r2SCAN meta-GGA gives intermetallic PdPtAuBi in F4̄3m, #216 an E above hull of 109 meV per atom, a cohesive energy of 3.96 eV/atom, an electronic density of states at the Fermi level N(EF) of 0.51 per eV per atom, a band value of the electronic specific heat coefficient of 4.80 mJ/(mol K²), a mass density of 15.97 g/cm³ and an E_form (SOC) of 0.001 eV/atom.

r2SCAN meta-GGA gives intermetallic LaPdPt₄ in F4̄3m, #216 an E above hull of 61 meV per atom, a cohesive energy of 5.87 eV/atom, an electronic density of states at the Fermi level N(EF) of 0.39 per eV per atom, a band value of the electronic specific heat coefficient of 5.58 mJ/(mol K²), a mass density of 15.57 g/cm³ and an E_form (SOC) of -0.723 eV/atom.

r2SCAN meta-GGA predicts that intermetallic TaMnIrPt in Pmmm, #47 has an E above hull of 91 meV per atom, a cohesive energy of 6.61 eV/atom, an electronic density of states at the Fermi level N(EF) of 0.50 per eV per atom, a band value of the electronic specific heat coefficient of 4.76 mJ/(mol K²), a mass density of 17.32 g/cm³ and an E_form (SOC) of -0.612 eV/atom.

r2SCAN meta-GGA predicts that AgIn₃LaPd₂Y₂ in Amm2, #38 has an E above hull of 24 meV per atom, a cohesive energy of 4.14 eV/atom, an electronic density of states at the Fermi level N(EF) of 0.57 per eV per atom, a band value of the electronic specific heat coefficient of 11.97 mJ/(mol K²) and a mass density of 7.86 g/cm³.

r2SCAN meta-GGA gives Zr3NbRh2 in P4/mmm an E above hull of 42 meV per atom, a cohesive energy of 6.28 eV/atom, an electronic density of states at the Fermi level N(EF) of 0.68 per eV per atom, a band value of the electronic specific heat coefficient of 9.66 mJ/(mol K²) and a mass density of 8.57 g/cm³.

r2SCAN+U gives strontium niobium vanadium oxide (SrNbV₂O₈) in P3̄m1, #164 an E above hull of 91 meV per atom, an electronic density of states at the Fermi level N(EF) of 0.15 per eV per atom, a band value of the electronic specific heat coefficient of 4.3 mJ/(mol K²) and a mass density of 3.74 g/cm³.

r2SCAN meta-GGA predicts that Sr14Al8Bi3 in R-3 has an E above hull of 0.0 meV per atom, a cohesive energy of 2.95 eV/atom, an electronic density of states at the Fermi level N(EF) of 0.30 per eV per atom, a band value of the electronic specific heat coefficient of 17.5 mJ/(mol K²), a mass density of 3.94 g/cm³ and an E_form (SOC) of -0.516 eV/atom.

r2SCAN meta-GGA predicts that Ti2MnCu in P4/mmm has an E above hull of 15 meV per atom, a cohesive energy of 4.25 eV/atom, an electronic density of states at the Fermi level N(EF) of 0.89 per eV per atom, a band value of the electronic specific heat coefficient of 8.36 mJ/(mol K²) and a mass density of 6.53 g/cm³.

r2SCAN meta-GGA predicts that calcium manganese copper germanide (Ca₂MnCu₃Ge₄) in P4̄m2, #115 has an E above hull of 39 meV per atom, a cohesive energy of 3.86 eV/atom, an electronic density of states at the Fermi level N(EF) of 0.33 per eV per atom, a band value of the electronic specific heat coefficient of 7.8 mJ/(mol K²) and a mass density of 5.81 g/cm³.

r2SCAN meta-GGA gives magnesium gallium germanide (Mg₆GaGe₂) in Immm, #71 an E above hull of 31 meV per atom, a cohesive energy of 2.57 eV/atom, an electronic density of states at the Fermi level N(EF) of 0.26 per eV per atom, a band value of the electronic specific heat coefficient of 5.40 mJ/(mol K²) and a mass density of 3.05 g/cm³.

r2SCAN meta-GGA gives PdSe2Br in P2/m an E above hull of 0.0 meV per atom, a cohesive energy of 2.95 eV/atom, an electronic density of states at the Fermi level N(EF) of 0.18 per eV per atom, a band value of the electronic specific heat coefficient of 1.76 mJ/(mol K²) and a mass density of 6.18 g/cm³.

r2SCAN meta-GGA gives yttrium nickel boride (Y₂Ni₆B) in Fm3̄m, #225 an E above hull of 80 meV per atom, a cohesive energy of 5.06 eV/atom, an electronic density of states at the Fermi level N(EF) of 0.29 per eV per atom, a band value of the electronic specific heat coefficient of 6.21 mJ/(mol K²) and a mass density of 7.65 g/cm³.